G0W0@r²SCAN run on Cd₄BeTe₅ (I4̄) finished: computed fundamental band gap from G₀W₀ = 2.19 eV
G0W0@r²SCAN run on AlAs₃O₆ (Cc) finished: computed fundamental band gap from G₀W₀ = 6.18 eV
G0W0@r²SCAN run on MgBe2Se3 (Cmc21), against: water finished: computed fundamental band gap from G₀W₀ = 5.19 eV